Calculated properties

Q: What does PBEsol give for Ag$_{2}$SiS$_{3}$ (space group Imm2, no. 44) (remark: doubtful: it relaxed to a cell whose proportions differ from the given one's by over 8%)?
A: The unit cell volume is 245.3 Å³ and the number of formula units Z is 2.

Q: What does r2SCAN give for AuBeF$_{3}$ (space group I2$_{1}$2$_{1}$2$_{1}$, no. 24)?
A: The unit cell volume is 266.4 Å³, the number of atoms in the cell is 20 and the volume per atom is 13.32 Å³.

Q: What does PBE+D3 give for LiNb3O8 (space group P21/c)?
A: The unit cell volume (48 atoms) is 551.0 Å³ and the volume per atom is 11.48 Å³.

Q: What does HSE12 give for AuPt$_{5}$ (space group P4/mmm, no. 123)?
A: The unit cell volume (Z = 1) is 93.02 Å³.

Q: What does r2SCAN give for Mg2Pt6B (space group P4/mmm)?
A: The unit cell volume is 133.2 Å³ and the number of atoms in the cell is 9.

Task: estimate the r2SCAN+rVV10 result for CoNbSi (space group Pnma, no. 62).
Answer: unit cell volume 157.3 Å³ and number of atoms in the cell 12

Task: estimate the PET-OMat-S (machine-learned potential) result for Sc2Al3SiGe (space group P-1).
Answer: unit cell volume 245.2 Å³ and number of atoms in the cell 14

Q: What does r2SCAN+U give for CuCaO$_{2}$ (space group Pnma, no. 62)?
A: The unit cell volume is 183.4 Å³ and the number of formula units Z is 4.